Calculated properties

r2SCAN meta-GGA run on AlCuTlF6 [#5] finished: μ_0M = 0.084 T
r2SCAN meta-GGA run on Cu3P8S6Cl3 [#62] finished: n-type DOS effective mass = 5.7 m_0, effective density of states in the conduction band at 300 K = 3.4e+20 cm⁻³, energy distance from the lowest conduction band to the next = 0.00 eV, hole eff. mass = 1.5 m_0, m_h* (DOS) = 2.1 m_0, valence band effective density of states N_v at 300 K = 7.6e+19 cm⁻³